Computed values

Compound & Symmetry & Theory & Remark & Result \\
\hline
LaCu3Al4O12 & Im-3 & r2SCAN & - & magnetic moment 0.00 μB/formula unit \\
CoPtCu$_2$ & Pmmm, orthorhombic & r2SCAN & another spin order may be lower & net moment per formula unit 2.29 μB \\
Ba$_2$CdAs$_2$ & I4/mmm, tetragonal & r2SCAN & - & total magnetic moment 0.00 μB per formula unit \\
Li$_{12}$Al$_3$Si$_4$ & I$\bar{4}$3d, cubic & r2SCAN & - & magnetic moment 0.00 μB per formula unit \\